Sr₃NiSb₂O₉ (space group P3̄m1); DFT (PBEsol); cell volume (Z = 1) 189.7 Å³
Ti₄NbTc (space group C2/m); DFT (r2SCAN); cell volume (Z = 2) 199.4 Å³
HfSi3C4 (space group P3m1); DFT (PBEsol); cell volume V 93.07 Å³; number of formula units Z 1
SiO2 (space group I-4); r2SCAN+D3(BJ)-ATM; unit-cell volume 374.1 Å³; number of formula units Z 8
Y₇SiSe₅ (space group Cmcm); DFT (r2SCAN); cell volume 1285 Å³; number of formula units Z 4
CsZnAsSe₄ (space group I4̄); DFT (r2SCAN); unit cell volume 472.6 Å³; number of atoms in the cell 14
KCaF3 (space group Pnma); DFT (PBE); volume of the conventional unit cell (20 atoms) 345.6 Å³
LiCuInAlTe₄ (space group I4̄); DFT (PBEsol); unit-cell volume (Z = 2) 468.6 Å³
YCuZnP₂ (space group P3m1); r2SCAN+rVV10; volume of the unit cell 87.65 Å³; number of atoms in the cell 5
Cu2MgO3 (space group Pmmn); DFT (r2SCAN); cell volume 119.5 Å³; number of formula units Z 2
LaCu₂GeN (space group Cmcm); DFT (r2SCAN); unit cell volume (Z = 4) 310.6 Å³
ordered InP₀.₂As₀.₈ (space group R3m); DFT (LDA); volume of the conventional unit cell (hexagonal axes, 30 atoms) 812.2 Å³
Sc₃TaCo₄ (space group P4/mmm); MACE-MPA-0 (machine-learned potential); unit cell volume 120.3 Å³; number of formula units Z 1
Ca₂TeF₂ (space group P3̄m1); SevenNet-l3i5 (machine-learned potential); unit-cell volume 109.3 Å³; number of atoms in the cell 5; volume per atom 21.87 Å³
BeHg₂Zn₂Te₅ (space group R3m); DFT (r2SCAN); conventional cell volume (hexagonal axes) 901.8 Å³; number of atoms in the cell 30
Be₃SiS₅ (space group C222₁); r2SCAN+rVV10; volume of the unit cell (Z = 4) 583.9 Å³
Ni₃Cu₂Al₄Ge₂ (space group P3̄m1); DFT (r2SCAN); conventional cell volume (11 atoms) 146.5 Å³
In₃B₂As₅ (space group Imm2); DFT (LDA); unit cell volume 421.7 Å³; number of formula units Z 2; volume per atom 21.08 Å³
rhombohedral CrBr₃; r2SCAN+rVV10; cell volume V (hexagonal axes, Z = 6) 635.3 Å³; volume per atom 26.47 Å³
KRbZrF₆ (space group P3̄m1); PET-MAD-S 1.6 (machine-learned potential); unit cell volume (Z = 2) 296.4 Å³
Nb3W2Mo2 (space group R-3m); hybrid DFT (HSE06); volume of the unit cell (hexagonal axes) 343.4 Å³; number of formula units Z 3
Y₆Zn₃AlGa₂ (space group Immm); SG4; unit cell volume 530.0 Å³; number of atoms in the cell 24
La₅Pd₂In₁₉ (space group P4/mmm); DFT (r2SCAN); volume of the unit cell 670.0 Å³; number of atoms in the cell 26
La₂MnTi₃O₁₀ (space group I4̄m2); SevenNet-0 (machine-learned potential); cell volume V (32 atoms) 414.0 Å³; volume per atom 12.94 Å³